DFT results

Si-Al-O-N glass (cation ratio Si:Al = 62:38, N/(N+O) = 0.27) by r2SCAN meta-GGA (remark: a learned potential made the glass) => static dielectric constant ε0 7.200
amorphous Ta66Ti25La9 oxide by r2SCAN meta-GGA (remark: a learned potential made the glass) => static dielectric constant ε0 20.638
La0.66Hf0.29Al0.05Ox glass by r2SCAN meta-GGA (remark: a learned potential made the glass) => static dielectric constant ε0 23.531
Hf0.54Zr0.26Al0.15La0.05Ox glass by r2SCAN meta-GGA (remark: a learned potential made the glass) => static dielectric constant ε0 18.7
ZrBaOx glass (Zr:Ba = 81:19) by r2SCAN meta-GGA (remark: a learned potential made the glass) => static dielectric constant ε0 22.535
amorphous Al55Y31Si14 oxide by r2SCAN meta-GGA (remark: a learned potential made the glass) => static dielectric constant ε0 10.901
silicon-carbon glass (5 at.% Si and 95 at.% C, density 3.483 g/cm³) by r2SCAN meta-GGA (remark: a learned potential made the glass) => static dielectric constant ε0 9.89
Zr0.63Ta0.2La0.17Ox glass by r2SCAN meta-GGA (remark: a learned potential made the glass) => static dielectric constant ε0 20.853
Zn0.57Sn0.19Ga0.12In0.12Ox glass by r2SCAN meta-GGA (remark: a learned potential made the glass) => static dielectric constant ε0 14.771
Zn0.57Ga0.32Hf0.11Ox glass by r2SCAN meta-GGA (remark: a learned potential made the glass) => static dielectric constant ε0 14.144
Sn0.5Ga0.4Mg0.1Ox glass by r2SCAN meta-GGA (remark: a learned potential made the glass) => static dielectric constant ε0 13.373
amorphous Al76Y14Hf10 oxynitride with 44% N by r2SCAN meta-GGA (remark: a learned potential made the glass) => static dielectric constant ε0 14.145
tin zinc indium oxide glass (Sn0.58Zn0.3In0.12O1.64) by r2SCAN meta-GGA (remark: a learned potential made the glass) => static dielectric constant ε0 15.687
InGeOx glass (In:Ge = 85:15) by r2SCAN meta-GGA (remark: a learned potential made the glass) => static dielectric constant ε0 15.081
amorphous Si80La20 oxynitride with 53% N by r2SCAN meta-GGA (remark: a learned potential made the glass) => static dielectric constant ε0 10.452
Ge–P–Se–S glass (21 at.% Ge, 6 at.% P, 65 at.% Se and 8 at.% S) by r2SCAN meta-GGA (remark: a learned potential made the glass) => static dielectric constant ε0 7.609
amorphous In73Ga18Zn9 oxide by r2SCAN meta-GGA (remark: a learned potential made the glass) => static dielectric constant ε0 14.254
SiCaOx glass (Si:Ca = 90:10) by r2SCAN meta-GGA (remark: a learned potential made the glass) => static dielectric constant ε0 4.660
germanium silicon oxide glass (Si/(Ge+Si) = 0.13) by r2SCAN meta-GGA (remark: a learned potential made the glass) => static dielectric constant ε0 5.192
amorphous Si51Al28P21 oxide by r2SCAN meta-GGA (remark: a learned potential made the glass) => static dielectric constant ε0 4.220
amorphous Hf75Al25 oxide by r2SCAN meta-GGA (remark: a learned potential made the glass) => static dielectric constant ε0 15.523
amorphous Ge27As18Te55 by r2SCAN meta-GGA (remark: a learned potential made the glass) => static dielectric constant ε0 23.375
Si-Al-O-N glass (cation ratio Si:Al = 58:42, N/(N+O) = 0.28) by r2SCAN meta-GGA (remark: a learned potential made the glass) => static dielectric constant ε0 7.313
Hf-Al-O-N glass (cation ratio Hf:Al = 63:37, N/(N+O) = 0.47) by r2SCAN meta-GGA (remark: a learned potential made the glass) => static dielectric constant ε0 18.654